We ran r²SCAN on TiN2 (P-6m2, #187) and found that its shear elastic modulus is 56 GPa and its E is 157 GPa. We ran r²SCAN on LiDySe2 (R-3m, #166) and found that its hole effective mass in the ab plane is 1.9 m₀ and its m_h* along c is 0.35 m₀. When a Cl-on-O substitution (Cl_O) in Hf3GeO8 (P-43m, #215) (site 4e at 0.2 0.2 0.2, in the growth that favours it most) is calculated with r2SCAN with HSE06 band edges (remark: further charges may be stable), the defect formation enthalpy with the Fermi energy at midgap is 2.48 eV. We ran r²SCAN on Sr2Pt2Ge (C2/c, #15) and found that its E_form is -0.93 eV/atom.